At the r²SCAN level, KCrSnS4 [Pm] shows a conduction-band density-of-states effective mass of 0.96 m_0, an effective density of states at the conduction band edge at room temperature of 2.3e+19 cm^-3, a spacing of the two lowest conduction bands in the spin channel of the CBM of 0.00 eV, a m$_{h}$ of 1.3 m_0, a valence band DOS mass of 3.3 m_0 and a N$_{V}$ (300 K) of 1.5e+20 cm^-3.
According to r2SCAN+U, SrCoAsO$_{6}$ [#149] has a conduction-band density-of-states effective mass of 6.7 m_0, an effective density of states at the conduction band edge at room temperature of 4.3e+20 cm^-3, a spacing of the two lowest conduction bands in the spin channel of the CBM of 0.01 eV, a m$_{h}$ of 3.0 m_0, a valence band DOS mass of 4.1 m_0 and a N$_{V}$ (300 K) of 2.1e+20 cm^-3.
According to r²SCAN, Rb$_{2}$Zn(SO$_{4}$)$_{2}$·6H$_{2}$O [#14] has a conduction-band density-of-states effective mass of 0.52 m_0, an effective density of states at the conduction band edge at room temperature of 9.3e+18 cm^-3, an E$_{CB2}$ − E$_{CB1}$ of 0.88 eV, a m$_{h}$ of 19 m_0, a valence band DOS mass of 15 m_0 and a N$_{V}$ (300 K) of 1.4e+21 cm^-3.
According to r²SCAN, Li$_{2}$SrGeO$_{4}$ [#152] has a conduction-band density-of-states effective mass of 0.52 m_0, an effective density of states at the conduction band edge at room temperature of 9.5e+18 cm^-3, an E$_{CB2}$ − E$_{CB1}$ of 0.65 eV, a m$_{h}$ of 4.4 m_0, a valence band DOS mass of 5.9 m_0 and a N$_{V}$ (300 K) of 3.6e+20 cm^-3.
At the r2SCAN+rVV10 level, CsNa2LiCl4 [Cmcm] shows a conduction-band density-of-states effective mass of 0.43 m_0, an effective density of states at the conduction band edge at room temperature of 7.1e+18 cm^-3, an E$_{CB2}$ − E$_{CB1}$ of 0.73 eV, a m$_{h}$ of 3.2 m_0, a valence band DOS mass of 3.2 m_0 and a N$_{V}$ (300 K) of 1.4e+20 cm^-3.
At the r²SCAN level, EuYAl$_{6}$(BO$_{3}$)$_{8}$ [#5] shows a conduction-band density-of-states effective mass of 13 m_0, an effective density of states at the conduction band edge at room temperature of 1.2e+21 cm^-3, an E$_{CBM}$(opposite spin) − E$_{CBM}$ of 3.89 eV, a m$_{h}$ of 29 m_0, a valence band DOS mass of 12 m_0 and a N$_{V}$ (300 K) of 1.1e+21 cm^-3.
According to r2SCAN+rVV10, KSe$_{2}$Br$_{4}$ [#1] has a conduction-band density-of-states effective mass of 4.4 m_0, an effective density of states at the conduction band edge at room temperature of 2.3e+20 cm^-3, an E$_{CB2}$ − E$_{CB1}$ of 0.16 eV, a m$_{h}$ of 7.5 m_0, a valence band DOS mass of 7.2 m_0 and a N$_{V}$ (300 K) of 4.8e+20 cm^-3.
At the r²SCAN level, La$_{2}$OS$_{2}$ [#72] shows a conduction-band density-of-states effective mass of 0.50 m_0, an effective density of states at the conduction band edge at room temperature of 8.9e+18 cm^-3, an E$_{CB2}$ − E$_{CB1}$ of 1.41 eV, a m$_{h}$ of 1.0 m_0, a valence band DOS mass of 1.9 m_0 and a N$_{V}$ (300 K) of 6.7e+19 cm^-3.
At the r²SCAN level, CsRbBi2O4 [C2] shows a conduction-band density-of-states effective mass of 1.5 m_0, an effective density of states at the conduction band edge at room temperature of 4.4e+19 cm^-3, an E$_{CB2}$ − E$_{CB1}$ of 0.93 eV, a m$_{h}$ of 2.4 m_0, a valence band DOS mass of 3.3 m_0 and a N$_{V}$ (300 K) of 1.5e+20 cm^-3.
At the r²SCAN level, Sm2(CN2)NCl [Cmmm] shows a conduction-band density-of-states effective mass of 0.76 m_0, an effective density of states at the conduction band edge at room temperature of 1.7e+19 cm^-3, an E$_{CB2}$ − E$_{CB1}$ of 0.80 eV, a m$_{h}$ of 1.3 m_0, a valence band DOS mass of 1.6 m_0 and a N$_{V}$ (300 K) of 5.3e+19 cm^-3.
At the r2SCAN+rVV10 level, K$_{4}$H$_{3}$Cl [#65] shows a conduction-band density-of-states effective mass of 0.90 m_0, an effective density of states at the conduction band edge at room temperature of 2.1e+19 cm^-3, an E$_{CB2}$ − E$_{CB1}$ of 0.51 eV, a m$_{h}$ of 3.0 m_0, a valence band DOS mass of 6.4 m_0 and a N$_{V}$ (300 K) of 4.1e+20 cm^-3.
According to r²SCAN, KEuGe2O6 [C2/c] has a conduction-band density-of-states effective mass of 11 m_0, an effective density of states at the conduction band edge at room temperature of 9.2e+20 cm^-3, a spacing of the two lowest conduction bands in the spin channel of the CBM of 0.00 eV, an E$_{CBM}$(opposite spin) − E$_{CBM}$ of 3.37 eV, a m$_{h}$ of 29 m_0 and a valence band DOS mass of 9.0 m_0.
At the r²SCAN level, Na$_{2}$PuSbS$_{4}$ [#10] shows a conduction-band density-of-states effective mass of 10 m_0, an effective density of states at the conduction band edge at room temperature of 8.3e+20 cm^-3, a spacing of the two lowest conduction bands in the spin channel of the CBM of 0.00 eV, a m$_{h}$ of 11 m_0, a valence band DOS mass of 5.3 m_0 and a N$_{V}$ (300 K) of 3e+20 cm^-3.
According to r²SCAN, Tl$_{2}$CuAsO$_{4}$ [#14] has a conduction-band density-of-states effective mass of 1.9 m_0, an effective density of states at the conduction band edge at room temperature of 6.4e+19 cm^-3, an E$_{CB2}$ − E$_{CB1}$ of 0.00 eV, a m$_{h}$ of 7.4 m_0, a valence band DOS mass of 9.2 m_0 and a N$_{V}$ (300 K) of 7e+20 cm^-3.
At the r²SCAN level, Rb3KMg2H8 [P-3m1] shows a conduction-band density-of-states effective mass of 1.3 m_0, an effective density of states at the conduction band edge at room temperature of 3.9e+19 cm^-3, an E$_{CB2}$ − E$_{CB1}$ of 0.32 eV, a m$_{h}$ of 3.4 m_0, a valence band DOS mass of 3.4 m_0 and a N$_{V}$ (300 K) of 1.6e+20 cm^-3.
At the r2SCAN+rVV10 level, RaAg$_{2}$SnSe$_{4}$ [#23] shows a conduction-band density-of-states effective mass of 0.27 m_0, an effective density of states at the conduction band edge at room temperature of 3.6e+18 cm^-3, an E$_{CB2}$ − E$_{CB1}$ of 1.60 eV, a m$_{h}$ of 0.40 m_0, a valence band DOS mass of 0.41 m_0 and a N$_{V}$ (300 K) of 6.5e+18 cm^-3.
At the r2SCAN+rVV10 level, CH$_{5}$B$_{9}$Br$_{5}$Cs [#129] shows a conduction-band density-of-states effective mass of 1.3 m_0, an effective density of states at the conduction band edge at room temperature of 3.6e+19 cm^-3, an E$_{CB2}$ − E$_{CB1}$ of 0.61 eV, a m$_{h}$ of 1.7 m_0, a valence band DOS mass of 3.5 m_0 and a N$_{V}$ (300 K) of 1.6e+20 cm^-3.
At the r2SCAN+U level, RbKUBr$_{6}$ [#163] shows a conduction-band density-of-states effective mass of 15 m_0, an effective density of states at the conduction band edge at room temperature of 1.5e+21 cm^-3, a spacing of the two lowest conduction bands in the spin channel of the CBM of 0.00 eV, an E$_{CBM}$(opposite spin) − E$_{CBM}$ of 0.99 eV, a m$_{h}$ of 43 m_0 and a valence band DOS mass of 17 m_0.
According to r2SCAN+rVV10, C$_{14}$H$_{8}$I$_{2}$N$_{4}$ [#14] has a conduction-band density-of-states effective mass of 7.0 m_0, an effective density of states at the conduction band edge at room temperature of 4.6e+20 cm^-3, an E$_{CB2}$ − E$_{CB1}$ of 0.00 eV, a m$_{h}$ of 8.4 m_0, a valence band DOS mass of 12 m_0 and a N$_{V}$ (300 K) of 1.1e+21 cm^-3.
At the r²SCAN level, Cs$_{2}$Pa(BO$_{3}$)$_{2}$ [#166] shows a conduction-band density-of-states effective mass of 2.1 m_0, an effective density of states at the conduction band edge at room temperature of 7.7e+19 cm^-3, a spacing of the two lowest conduction bands in the spin channel of the CBM of 0.20 eV, a valence band DOS mass of 19 m_0 and a N$_{V}$ (300 K) of 2e+21 cm^-3.
At the r2SCAN+U level, Ca$_{2}$CrO$_{3}$(PO$_{4}$) [#8] shows a conduction-band density-of-states effective mass of 5.6 m_0, an effective density of states at the conduction band edge at room temperature of 3.3e+20 cm^-3, a spacing of the two lowest conduction bands in the spin channel of the CBM of 1.33 eV, an E$_{CBM}$(opposite spin) − E$_{CBM}$ of 0.88 eV, a m$_{h}$ of 4.8 m_0 and a valence band DOS mass of 3.3 m_0.
According to r2SCAN+rVV10, Na$_{2}$TlRuCl$_{8}$ [#10] has a conduction-band density-of-states effective mass of 14 m_0, an effective density of states at the conduction band edge at room temperature of 1.3e+21 cm^-3, a spacing of the two lowest conduction bands in the spin channel of the CBM of 0.23 eV, a m$_{h}$ of 15 m_0, a valence band DOS mass of 8.6 m_0 and a N$_{V}$ (300 K) of 6.3e+20 cm^-3.
According to r2SCAN+rVV10, Cs2NaPCl6 [Fm-3m, No. 225] has a conduction-band density-of-states effective mass of 1.4 m_0, an effective density of states at the conduction band edge at room temperature of 4.3e+19 cm^-3, an E$_{CB2}$ − E$_{CB1}$ of 0.92 eV, a m$_{h}$ of 2.5 m_0, a valence band DOS mass of 8.5 m_0 and a N$_{V}$ (300 K) of 6.2e+20 cm^-3.
At the r²SCAN level, KNpN$_{2}$ [#12] shows a conduction-band density-of-states effective mass of 11 m_0, an effective density of states at the conduction band edge at room temperature of 9.7e+20 cm^-3, a spacing of the two lowest conduction bands in the spin channel of the CBM of 0.24 eV, a valence band DOS mass of 29 m_0, a N$_{V}$ (300 K) of 4e+21 cm^-3 and a ΔE to next VB (same spin) of 0.00 eV.